HSE06 hybrid DFT gives the (0001) surface plane of Co1 Cu2 Ni3 [P-3m1, No. 164] (12.2 Å slab) (remark: doubtful: it includes the strain energy of another functional's geometry) a specific surface energy of 1.50 J/m2.
r2SCAN+rVV10 predicts that the (0 1 3) surface plane of In1 Ir3 S3 Te2 [P212121, No. 19] has a specific surface energy of 1.18 J/m2.